DFT results

MgTiO3 (space group P-1), at 600 K by r²SCAN => median free path ℓ of the phonons that carry heat 21 nm, median v_g of heat-carrying phonons 3.7 km/s, median lifetime of the phonons responsible for heat conduction 5.1 ps
BeAl2SiN4 (space group I-42m, tetragonal), at T = 600 K by r²SCAN => median free path ℓ of the phonons that carry heat 42 nm, median v_g of heat-carrying phonons 5.9 km/s, median lifetime of the phonons responsible for heat conduction 6.4 ps
LiBa2B5O10 (space group P2_1/m, monoclinic), at T = 300 K by r²SCAN => median free path ℓ of the phonons that carry heat 14 nm, median v_g of heat-carrying phonons 2.2 km/s, median lifetime of the phonons responsible for heat conduction 5.7 ps
CoVO4 (space group C2/m, monoclinic), at T = 300 K by r2SCAN+U => median free path ℓ of the phonons that carry heat 68 nm, median v_g of heat-carrying phonons 4.0 km/s, median lifetime of the phonons responsible for heat conduction 15 ps
CsHoS2 (space group R-3m, rhombohedral), at T = 600 K by r2SCAN+rVV10 => median free path ℓ of the phonons that carry heat 13 nm, median v_g of heat-carrying phonons 2.0 km/s, median lifetime of the phonons responsible for heat conduction 5.6 ps
BaMg3(CO3)4 (space group R32, rhombohedral), at T = 300 K by r²SCAN => median free path ℓ of the phonons that carry heat 7.5 nm, median v_g of heat-carrying phonons 2.6 km/s, median lifetime of the phonons responsible for heat conduction 3.2 ps
MgZn2N2 (space group P-3m1), at 300 K by r²SCAN => median free path ℓ of the phonons that carry heat 6.0 nm, median v_g of heat-carrying phonons 3.8 km/s, median lifetime of the phonons responsible for heat conduction 1.7 ps
SiAsS (space group P-1, triclinic), at T = 300 K by r2SCAN+rVV10 => median free path ℓ of the phonons that carry heat 62 nm, median v_g of heat-carrying phonons 3.0 km/s, median lifetime of the phonons responsible for heat conduction 18 ps
hexagonal Mn3Sn (space group P63/mmc), at 300 K by r²SCAN => median free path ℓ of the phonons that carry heat 11 nm, median v_g of heat-carrying phonons 2.2 km/s, median lifetime of the phonons responsible for heat conduction 5.9 ps
Cd4Be3Si3O12S (space group P-43n, cubic), at T = 600 K by r²SCAN => median free path ℓ of the phonons that carry heat 68 nm, median v_g of heat-carrying phonons 2.6 km/s, median lifetime of the phonons responsible for heat conduction 17 ps
zircon-type thulium vanadate, at T = 300 K by r²SCAN => median free path ℓ of the phonons that carry heat 30 nm, median v_g of heat-carrying phonons 2.9 km/s, median lifetime of the phonons responsible for heat conduction 9.4 ps
strontium germanate (SrGeO3) (space group C2/c, monoclinic), at T = 300 K by r²SCAN => median free path ℓ of the phonons that carry heat 5.8 nm, median v_g of heat-carrying phonons 2.4 km/s, median lifetime of the phonons responsible for heat conduction 2.4 ps
BaCuF4 (space group Cmc21), at 300 K by r²SCAN => median free path ℓ of the phonons that carry heat 7.8 nm, median v_g of heat-carrying phonons 2.1 km/s, median lifetime of the phonons responsible for heat conduction 3.1 ps
Sc2O2Se (space group P6_3/mmc, hexagonal), at T = 600 K by r²SCAN => median free path ℓ of the phonons that carry heat 12 nm, median v_g of heat-carrying phonons 3.5 km/s, median lifetime of the phonons responsible for heat conduction 3.4 ps
La3MnAlS7 (space group P6_3, hexagonal), at T = 600 K by r²SCAN => median free path ℓ of the phonons that carry heat 27 nm, median v_g of heat-carrying phonons 2.5 km/s, median lifetime of the phonons responsible for heat conduction 6.7 ps
Al4SiO8 (space group C2/m, monoclinic), at T = 300 K by r²SCAN => median free path ℓ of the phonons that carry heat 50 nm, median v_g of heat-carrying phonons 5.3 km/s, median lifetime of the phonons responsible for heat conduction 8.7 ps